Calculated properties

DFT-r2SCAN gives cubic Mg4CuAg3Sb4 in #215 a heat capacity at constant pressure (300 K) of 296.6 J/(mol K) and an entropy S at T = 298.15 K of 459.5 J/(mol K).

DFT-PBEsol gives cubic CuIn2 in #225 a heat capacity at constant pressure (300 K) of 76.05 J/(mol K) and an entropy S at T = 298.15 K of 126.21 J/(mol K).

DFT-PBEsol gives cubic RuSn in #221 a heat capacity at constant pressure (300 K) of 48.58 J/(mol K) and an entropy S at T = 298.15 K of 68.10 J/(mol K).

DFT-PBEsol predicts that trigonal ZrSi2O6 in #162 has a heat capacity at constant pressure (300 K) of 144.81 J/(mol K), an entropy S at T = 298.15 K of 108.18 J/(mol K), a mean long-wavelength refractive index of 2.053 and a birefringence n∥ − n⊥ relative to the optic axis of 0.067.

DFT-r2SCAN gives cubic Cu3AuIn8 in #221 a heat capacity at constant pressure (300 K) of 304.7 J/(mol K) and an entropy S at T = 298.15 K of 519.4 J/(mol K).